r2SCAN run on TiZnSn (Cmmm) (remark: metallic, and in good metals electrons carry most of the heat) finished: bulk over shear modulus = 2.05, longitudinal sound speed = 4.79 km/s, transverse sound speed = 2.60 km/s, mean sound speed = 2.90 km/s, Debye temperature = 332 K, minimum lattice thermal conductivity = 0.82 W/(m K)
r2SCAN run on Y3Pt8Ag (R3m) (remark: metallic, and in good metals electrons carry most of the heat) finished: bulk over shear modulus = 2.47, longitudinal sound speed = 4.28 km/s, transverse sound speed = 2.19 km/s, mean sound speed = 2.46 km/s, Debye temperature = 278 K, minimum lattice thermal conductivity = 0.69 W/(m K)